Calculated properties

double-layer AgBiP₂Se₆ by r²SCAN+rVV10 -> normal stiffness 40.9 GPa/nm, shear stiffness 18.1 GPa/nm, gap between the layers' outermost nuclei 3.080 Å
double-layer TaOsTe₄ by r²SCAN+rVV10 -> normal stiffness 43.4 GPa/nm, shear stiffness 22.2 GPa/nm, gap between the layers' outermost nuclei 2.673 Å
double-layer NbSe₂Cl₂ by r²SCAN+rVV10 -> normal stiffness 44.1 GPa/nm, shear stiffness 12.7 GPa/nm, gap between the layers' outermost nuclei 2.22 Å
double-layer Ta₂NiSe₆ by r²SCAN+rVV10 -> normal stiffness 57.3 GPa/nm, shear stiffness 19.8 GPa/nm, gap between the layers' outermost nuclei 2.538 Å